Simulation summary

GGA-PBEsol predicts that SrGeF (C2/m) has a unit cell volume (12 atoms) of 246.2 Å³. GGA-PBEsol gives Si6SnC5 (P31m) a cell volume of 150.6 Å³, a number of atoms in the cell of 12 and a volume per atom of 12.55 Å³.